At the r2SCAN+rVV10 with HSE06 band edges level, Y on Cd's site in CdS (P63mc) (site 2b at 1/3 2/3 0.17, in the growth that favours it most) shows an E_f(q = +1, EF = E_VBM) of -0.83 eV and an E_f(q = 0, EF = E_VBM) of 1.31 eV.
According to r2SCAN+rVV10, NiThI (C2/m) has an ε2 at 3 eV excluding the intraband (Drude) term of 9.3 and an ε2 at 5 eV excluding the intraband (Drude) term of 7.1.
According to r2SCAN+rVV10, the (10-13) facet of molybdenum diselenide (P-6m2) (remark: may be polar) has a surface energy σ of 1.18 J/m2.
According to r²SCAN, AgSe (P-1) has an Ag 4d electron count per atom (filled states) of 9.8, a VBM-referenced center of mass of the occupied Ag 4d partial DOS of -4.09 eV, a Se 4p electron count per atom (filled states) of 4.5 and a VBM-referenced center of mass of the occupied Se 4p partial DOS of -3.38 eV.
According to r²SCAN, Y2Ni4ZnP3 (P-4m2) has a density of electronic states at εF of 0.43 per eV per atom.
According to r2SCAN with HSE06 band edges, Si_{Sb} in Mg2InSbN4 (Pmn21) has a ZPL position for electron capture by a center of charge 0 of 1.19 eV, a structural relaxation energy after a defect of charge 0 captures an electron of 0.52 eV, an average vibrational quantum for electron capture by a centre of charge 0 of 67 meV, a HR factor S, lower limit (e⁻ capture, charge state 0) of 7.8, a classical nonradiative multiphonon (NMP) barrier for electron capture in charge state 0 of 0.22 eV and a luminescence peak if a centre of charge 0 captures an electron radiatively of 0.67 eV.
According to r²SCAN, BaMgZn2F8 (P-1) has a magnitude of CQ(Mg) of 5.25 MHz, a max. NQR freq. (Mg) of 1.40 MHz, a zz component of the Zn electric-field-gradient tensor in its principal axis system of 7.75 ×10²¹ V/m², a ηQ(Zn) of 0.21, a magnitude of CQ(Zn) of 22.9 MHz and a max. NQR freq. (Zn) of 6.80 MHz.
At the TM level, BaAu (Pnma) shows an average DOS within approximately ±0.2 eV of the Fermi level of 0.646 states/eV per atom.
At the r²SCAN level, TaCoRh2 (P4/mmm) shows a Ta 5d contribution to N(EF) in states per eV per Ta atom of 0.24, a Co 3d contribution to N(EF) in states per eV per Co atom of 0.97 and a Rh 4d contribution to N(EF) in states per eV per Rh atom of 0.29.
At the PBEsol + SOC level, Li2AgSn2 (I41/amd) shows a superconducting Tc (mu* = 0.10) of 0.00 K and a superconducting Tc (mu* = 0.16) of 0.00 K.
According to r²SCAN, TiNi15Sn4 (P4/mmm) has an E_f of -0.20 eV/atom.
At the r²SCAN level, Hf2NbIn (P4/mmm) shows an ε2 at 3 eV excluding the intraband (Drude) term of 20 and an ε2 at 5 eV excluding the intraband (Drude) term of 11.
According to r²SCAN, CaAu6Zn6 (Immm) has a Drude plasma frequency of 5.82 eV, a root mean square (RMS) electron velocity on the Fermi surface of 9.02 ×10⁵ m/s, a ρ0λ product of 13.7 ×10⁻¹⁶ Ω m², a lowest plasma frequency ωp of 5.46 eV, a maximum plasma energy ħω_p of 6.36 eV and a figure of merit ρλ along the optimal transport axis of 12.0 ×10⁻¹⁶ Ω m².
According to GGA-PBEsol, ZrIrCoAl (F-43m) (under biaxial strain of +1.2% in the (001) plane) has a minimum optical phonon frequency ω_min at the Γ point (imaginary modes negative) of 158.3 cm-1.
At the PET-OMat-S (machine-learned potential) level, the (110) facet of Sc2RuNi (Fm-3m) (4.4 Å thick film) shows a surface energy σ of 1.47 J/m2.
According to r²SCAN, FeIrZn (Cmcm) has an avg. Bader charge (Fe) of 0.64 e, an avg. Bader charge (Ir) of -0.98 e and an avg. Bader charge (Zn) of 0.35 e.
At the r2SCAN+U level, BaSr2Cu3O6 (P4/mmm) shows a Drude plasma frequency of 1.84 eV, a root mean square (RMS) electron velocity on the Fermi surface of 2.07 ×10⁵ m/s, a ρ0λ product of 40.6 ×10⁻¹⁶ Ω m², a lowest plasma frequency ωp of 0.20 eV, a maximum plasma energy ħω_p of 2.24 eV and a figure of merit ρλ along the optimal transport axis of 27.3 ×10⁻¹⁶ Ω m².
According to r2SCAN+rVV10, KLiPaSe3 (P21/m) has a zz component of the K electric-field-gradient tensor in its principal axis system of -0.63 ×10²¹ V/m², a ηQ(K) of 0.59, a magnitude of CQ(K) of 0.924 MHz, a max. NQR freq. (K) of 0.488 MHz, a zz component of the Li electric-field-gradient tensor in its principal axis system of 0.044 ×10²¹ V/m² and a ηQ(Li) of 0.68.
At the r²SCAN level, La3Re2O9 (P-1) shows an elastic stiffness constant C11 of 247 GPa, an elastic stiffness constant C12 of 101 GPa, an elastic stiffness constant C13 of 107 GPa, an elastic stiffness constant C22 of 195 GPa, an elastic stiffness constant C23 of 107 GPa and an elastic stiffness constant C33 of 230 GPa.
According to r2SCAN+rVV10, BaCN2 (Pnma) has a net magnetic moment μ of 0.00 μ_B/atom.
At the GGA-PBEsol level, LaMo2B2N (I4/mmm) (remark: doubtful: the cell is unstable against strain in DFT) shows a c11 of 238.7 GPa, a c12 of 262.6 GPa, a c13 of 93.41 GPa, a c33 of 459.6 GPa and a c44 of 96.32 GPa.
According to r2SCAN+rVV10 with HSE06 band edges, Ni_{Ag} in BaAgAs (P63/mmc) (at the defect's most favorable μ limit) has an E_f(q = +1, EF = E_VBM) of 1.24 eV, an E_f(q = 0, EF = E_VBM) of 0.49 eV and an E_f(q = -1, EF = E_VBM) of 0.69 eV.
According to r2SCAN+rVV10, Bi2IrSe5 (C2/m) has an E_f of -0.35 eV/atom.
According to GGA-PBEsol, ordered Si0.5Sn0.5 (Iba2) has a calculated band gap Eg of 0.00 eV.
According to BEEF-vdW, Cu4AlTe5 (I-4) has a crystal density of 5.58 g/cm3 and a density of states at the Fermi energy of 0.63 per eV per atom.
According to r²SCAN, Mg3Pd4In4 (Immm) has a zz component of the In electric-field-gradient tensor in its principal axis system of -12.5 ×10²¹ V/m², a ηQ(In) of 0.47, a magnitude of CQ(In) of 234 MHz and a max. NQR freq. (In) of 38.2 MHz.
According to r²SCAN, the (0001) facet of Mn3Pd (P63/mmc) has a work function of 4.48 eV.
According to r2SCAN+U, Ta3W(PO4)6 (R3) has a Ta-projected mean phonon frequency of 190 cm-1, a W-projected mean phonon frequency of 165 cm-1, a P-projected mean phonon frequency of 657 cm-1 and an O-projected mean phonon frequency of 518 cm-1.
According to HSE, MnCrVO4 (Imma) has a calculated band gap Eg of 2.64 eV.
According to r2SCAN with HSE06 band edges, Sr vacancy in SrCu2O2 (I41/amd) (in the growth that favours it most) (remark: further charges may be stable) has an E_f(q = -2, EF = E_VBM) of 2.80 eV.
According to r2SCAN+rVV10, Pt(100) [Fm-3m] on top of SnSe(010) [Cmcm] (remark: this method failed a lab check: work of separation) has a W_sep of 2.03 J/m2.
At the r²SCAN level, ZrTi2Ni3As (Cmcm) shows a crystal density of 7.02 g/cm3, a ΔE vs. competing phases of 224 meV per atom, an atomisation energy per atom of 5.07 eV/atom and a density of states at the Fermi energy of 0.77 per eV per atom.